- BaTa(BF4)F6 (P2/c): DFT-r2SCAN electron occupation of the 2p subshell per fluorine atom 5.6, occupied F 2p band centre relative to the VBM -1.63 eV
- NiRhAl₂ (Pmma): DFT-r2SCAN electron occupation of the 3d subshell per nickel atom 9.0, DOS-weighted average of E − E_F over occupied Ni 3d states -2.29 eV, electron occupation of the 4d subshell per rhodium atom 8.5, DOS-weighted average of E − E_F over occupied Rh 4d states -3.44 eV, electron occupation of the 3p subshell per aluminum atom 2.2, DOS-weighted average of E − E_F over occupied Al 3p states -4.57 eV
- Cs₂CdZnCl₆ (Fm3̄m): r2SCAN+rVV10 electron occupation of the 3p subshell per chlorine atom 5.7, occupied Cl 3p band centre relative to the VBM -1.23 eV
- C₁₁H₁₆Cu₃N₆OS₃ (P1̄): r2SCAN+rVV10 electron occupation of the 3d subshell per copper atom 9.6, occupied Cu 3d band centre relative to the VBM -2.08 eV, electron occupation of the 2p subshell per carbon atom 2.7, occupied C 2p band centre relative to the VBM -6.28 eV, electron occupation of the 2p subshell per oxygen atom 4.5, occupied O 2p band centre relative to the VBM -5.21 eV
- PuPdGa (P6₃/mmc): DFT-r2SCAN electron occupation of the 6d subshell per plutonium atom 2.4, DOS-weighted average of E − E_F over occupied Pu 6d states -2.93 eV, electron occupation of the 5f subshell per plutonium atom 5.4, DOS-weighted average of E − E_F over occupied Pu 5f states -1.05 eV, electron occupation of the 4d subshell per palladium atom 9.1, DOS-weighted average of E − E_F over occupied Pd 4d states -3.40 eV
- Rb₆O(PO₄)Cl (F4̄3m): DFT-r2SCAN electron occupation of the 4p subshell per rubidium atom 6.0, occupied Rb 4p band centre relative to the VBM -10.81 eV, electron occupation of the 3p subshell per phosphorus atom 1.1, occupied P 3p band centre relative to the VBM -5.12 eV, electron occupation of the 2p subshell per oxygen atom 5.2, occupied O 2p band centre relative to the VBM -2.26 eV
- Sc4ZrIn5 (P4/mmm): DFT-r2SCAN electron occupation of the 3d subshell per scandium atom 1.9, DOS-weighted average of E − E_F over occupied Sc 3d states -1.42 eV, electron occupation of the 4d subshell per zirconium atom 3.2, DOS-weighted average of E − E_F over occupied Zr 4d states -1.56 eV, electron occupation of the 5s subshell per indium atom 1.1, DOS-weighted average of E − E_F over occupied In 5s states -5.97 eV
- Ge3Te2Se (Pmmn): r2SCAN+rVV10 electron occupation of the 4s subshell per germanium atom 1.9, occupied Ge 4s band centre relative to the VBM -7.62 eV, electron occupation of the 4p subshell per germanium atom 2.1, electron occupation of the 5s subshell per tellurium atom 1.8, occupied Te 5s band centre relative to the VBM -11.67 eV, electron occupation of the 5p subshell per tellurium atom 4.1
- ScMgMo (P4/nmm): DFT-r2SCAN electron occupation of the 3d subshell per scandium atom 1.9, DOS-weighted average of E − E_F over occupied Sc 3d states -1.34 eV, electron occupation of the 4d subshell per molybdenum atom 5.4, DOS-weighted average of E − E_F over occupied Mo 4d states -2.05 eV
- Ba3Sr13 (Amm2): DFT-r2SCAN electron occupation of the 5p subshell per barium atom 6.0, DOS-weighted average of E − E_F over occupied Ba 5p states -14.63 eV
- LaHfZn₂ (P4/mmm): DFT-r2SCAN electron occupation of the 5d subshell per lanthanum atom 2.7, DOS-weighted average of E − E_F over occupied La 5d states -1.64 eV, electron occupation of the 4f subshell per lanthanum atom 0.2, DOS-weighted average of E − E_F over occupied La 4f states -1.04 eV, electron occupation of the 5d subshell per hafnium atom 3.5, DOS-weighted average of E − E_F over occupied Hf 5d states -1.90 eV
- KPu(SO4)2 (P-1): r2SCAN+U electron occupation of the 3p subshell per sulfur atom 1.2, occupied S 3p band centre relative to the VBM -8.02 eV, electron occupation of the 2p subshell per oxygen atom 4.8, occupied O 2p band centre relative to the VBM -4.69 eV
- C₁₉H₂₄N₄O₃ (P1): r2SCAN+rVV10 electron occupation of the 2p subshell per carbon atom 2.7, occupied C 2p band centre relative to the VBM -4.75 eV, electron occupation of the 1s subshell per hydrogen atom 0.7, occupied H 1s band centre relative to the VBM -5.04 eV, electron occupation of the 2p subshell per oxygen atom 4.6, occupied O 2p band centre relative to the VBM -3.22 eV
- C24H22N8O8Zn (P-1): r2SCAN+rVV10 electron occupation of the 2p subshell per nitrogen atom 3.2, occupied N 2p band centre relative to the VBM -5.54 eV, electron occupation of the 1s subshell per hydrogen atom 0.6, occupied H 1s band centre relative to the VBM -6.40 eV
- Sr₅As₂P₆ (C2/m): r2SCAN+rVV10 electron occupation of the 4s subshell per arsenic atom 1.7, occupied As 4s band centre relative to the VBM -9.50 eV, electron occupation of the 4p subshell per arsenic atom 4.4, occupied As 4p band centre relative to the VBM -1.38 eV, electron occupation of the 3p subshell per phosphorus atom 4.0, occupied P 3p band centre relative to the VBM -2.49 eV
- NdCu9Al2 (I41/amd): DFT-r2SCAN electron occupation of the 5d subshell per neodymium atom 2.4, DOS-weighted average of E − E_F over occupied Nd 5d states -2.48 eV, electron occupation of the 3d subshell per copper atom 9.7, DOS-weighted average of E − E_F over occupied Cu 3d states -3.28 eV, electron occupation of the 3p subshell per aluminum atom 2.8, DOS-weighted average of E − E_F over occupied Al 3p states -3.61 eV
- AuSb2As (R-3m): DFT-r2SCAN electron occupation of the 4s subshell per arsenic atom 1.8, DOS-weighted average of E − E_F over occupied As 4s states -10.88 eV, electron occupation of the 4p subshell per arsenic atom 3.4, DOS-weighted average of E − E_F over occupied As 4p states -3.53 eV
- Ga₆Al₇ (C2/m): DFT-r2SCAN electron occupation of the 4s subshell per gallium atom 1.2, DOS-weighted average of E − E_F over occupied Ga 4s states -5.21 eV, electron occupation of the 4p subshell per gallium atom 1.9, DOS-weighted average of E − E_F over occupied Ga 4p states -3.89 eV, electron occupation of the 3p subshell per aluminum atom 2.0, DOS-weighted average of E − E_F over occupied Al 3p states -4.70 eV
- Mo₃Se₂S₄ (P3m1): r2SCAN+rVV10 electron occupation of the 4d subshell per molybdenum atom 5.2, occupied Mo 4d band centre relative to the VBM -3.38 eV, electron occupation of the 4p subshell per selenium atom 4.2, occupied Se 4p band centre relative to the VBM -3.27 eV, electron occupation of the 3p subshell per sulfur atom 4.3, occupied S 3p band centre relative to the VBM -3.94 eV
- CaLa2Te4 (I-42d): r2SCAN+rVV10 electron occupation of the 5d subshell per lanthanum atom 1.9, electron occupation of the 4f subshell per lanthanum atom 0.2, occupied La 4f band centre relative to the VBM -1.19 eV, electron occupation of the 5s subshell per tellurium atom 1.7, occupied Te 5s band centre relative to the VBM -10.35 eV, electron occupation of the 5p subshell per tellurium atom 4.7
- TlHg₂UF₆ (Fm3̄m): r2SCAN+U electron occupation of the 6d subshell per uranium atom 1.4, occupied U 6d band centre relative to the VBM -5.04 eV, electron occupation of the 5f subshell per uranium atom 2.4, occupied U 5f band centre relative to the VBM -2.72 eV, electron occupation of the 2p subshell per fluorine atom 5.4, occupied F 2p band centre relative to the VBM -4.23 eV
- CsPu(AsO₄)₂ (P3̄): r2SCAN+U electron occupation of the 4s subshell per arsenic atom 0.5, occupied As 4s band centre relative to the VBM -8.06 eV, electron occupation of the 4p subshell per arsenic atom 1.2, occupied As 4p band centre relative to the VBM -4.38 eV, electron occupation of the 2p subshell per oxygen atom 4.8, occupied O 2p band centre relative to the VBM -2.18 eV
- LiSr₂Fe₂N₃ (C2/c): DFT-r2SCAN electron occupation of the 3d subshell per iron atom 6.4, occupied Fe 3d band centre relative to the VBM -3.17 eV, electron occupation of the 2p subshell per nitrogen atom 4.5, occupied N 2p band centre relative to the VBM -3.60 eV
- YbMn₄Al₈ (I4/mmm): DFT-r2SCAN electron occupation of the 5d subshell per ytterbium atom 2.3, DOS-weighted average of E − E_F over occupied Yb 5d states -3.05 eV, electron occupation of the 4f subshell per ytterbium atom 13.7, DOS-weighted average of E − E_F over occupied Yb 4f states -0.34 eV, electron occupation of the 3d subshell per manganese atom 5.8, DOS-weighted average of E − E_F over occupied Mn 3d states -2.36 eV
- AgPd₂Br₆ (C2/c): r2SCAN+rVV10 electron occupation of the 4d subshell per silver atom 9.7, occupied Ag 4d band centre relative to the VBM -3.78 eV, electron occupation of the 4d subshell per palladium atom 8.9, occupied Pd 4d band centre relative to the VBM -2.43 eV, electron occupation of the 4p subshell per bromine atom 5.3, occupied Br 4p band centre relative to the VBM -2.87 eV
- Ca3Mg4Ag4 (Immm): DFT-r2SCAN electron occupation of the 4d subshell per silver atom 9.9, DOS-weighted average of E − E_F over occupied Ag 4d states -5.27 eV
- Cs₃Y₂BiTe₆ (C2/m): r2SCAN+rVV10 electron occupation of the 5p subshell per cesium atom 6.0, occupied Cs 5p band centre relative to the VBM -8.49 eV, electron occupation of the 4d subshell per yttrium atom 1.8, electron occupation of the 6s subshell per bismuth atom 2.0, occupied Bi 6s band centre relative to the VBM -10.24 eV, electron occupation of the 6p subshell per bismuth atom 2.4
- Sc₆GeSi₂S₃ (C2/m): DFT-r2SCAN electron occupation of the 3p subshell per silicon atom 3.3, DOS-weighted average of E − E_F over occupied Si 3p states -1.76 eV, electron occupation of the 3p subshell per sulfur atom 4.8, DOS-weighted average of E − E_F over occupied S 3p states -4.68 eV
- Y₂Ni₂Sb (P4/mbm): DFT-r2SCAN electron occupation of the 4d subshell per yttrium atom 2.2, DOS-weighted average of E − E_F over occupied Y 4d states -2.45 eV, electron occupation of the 3d subshell per nickel atom 8.9, DOS-weighted average of E − E_F over occupied Ni 3d states -1.75 eV, electron occupation of the 5s subshell per antimony atom 1.5, DOS-weighted average of E − E_F over occupied Sb 5s states -10.07 eV
- Y₈PdTe₄Se₃ (R3̄m): r2SCAN+rVV10 electron occupation of the 4d subshell per yttrium atom 2.2, DOS-weighted average of E − E_F over occupied Y 4d states -3.13 eV, electron occupation of the 4d subshell per palladium atom 9.1, DOS-weighted average of E − E_F over occupied Pd 4d states -3.76 eV, electron occupation of the 5s subshell per tellurium atom 1.6, DOS-weighted average of E − E_F over occupied Te 5s states -12.64 eV
- CsRb₂CrF₆ (P1̄): r2SCAN+U electron occupation of the 2p subshell per fluorine atom 5.7, occupied F 2p band centre relative to the VBM -3.30 eV
- Ce8C3O4N (R-3m): DFT-r2SCAN electron occupation of the 2p subshell per oxygen atom 4.7, DOS-weighted average of E − E_F over occupied O 2p states -4.96 eV, electron occupation of the 2p subshell per nitrogen atom 3.9, DOS-weighted average of E − E_F over occupied N 2p states -2.90 eV